First-principles data

We ran PBEsol on tetragonal Cs2NaVClF5 in I4mm and found that its unit cell volume (Z = 2) is 375.2 Å³ and its volume per atom is 18.76 Å³.
We ran r²SCAN+D3(BJ) on monoclinic Au2Al2Se3S in Pm and found that its cell volume is 196.5 Å³ and its number of formula units Z is 1.
When Ba2Au3Pb in Pmm2 is calculated with PET-MAD-S 1.6 (machine-learned potential), the unit cell volume is 182.0 Å³ and the number of formula units Z is 1.
We ran r2SCAN on cubic TiW2Re in F-43m and found that its unit cell volume is 246.7 Å³ and its number of formula units Z is 4.
We ran r2SCAN on orthorhombic Ti6Rh5Ge in Immm and found that its unit cell volume (Z = 2) is 355.2 Å³.
We ran r2SCAN on hexagonal CeIrSb in P6_3mc and found that its unit cell volume (Z = 2) is 137.3 Å³.
When triclinic Be2As2O7 in P-1 is calculated with PBEsol, the unit-cell volume (Z = 1) is 96.58 Å³ and the volume per atom is 8.780 Å³.
We ran PBEsol on alpha-CsCl in Pm-3m and found that its conventional cell volume (Z = 1) is 67.46 Å³.
We ran r2SCAN on anti-K2NiF4-type Ca4P2O and found that its unit cell volume (14 atoms) is 302.1 Å³.
When Sr2ZnH6 in P-3m1 is calculated with mBEEF, the unit cell volume is 108.0 Å³ and the number of formula units Z is 1.
We ran r2SCAN on monoclinic MgCd2Zn2O5 in Cc and found that its cell volume is 538.6 Å³ and its number of formula units Z is 4.
When orthorhombic YAlSiO5 in Pbam is calculated with r2SCAN, the cell volume is 319.7 Å³ and the number of formula units Z is 4.
We ran PBE on diamond-cubic Ge and found that its cell volume (8 atoms) is 197.7 Å³.
We ran r²SCAN+U on tetragonal CaMn2F6 in P4_2/mnm and found that its conventional cell volume is 252.7 Å³, its number of formula units Z is 2 and its volume per atom is 14.04 Å³.
We ran PBEsol on rhombohedral HfSnS2 in R-3m and found that its unit-cell volume (hexagonal axes, 12 atoms) is 272.6 Å³.
When tetragonal MgIn8 in I4/mmm is calculated with BEEF-vdW, the unit-cell volume (Z = 2) is 500.5 Å³.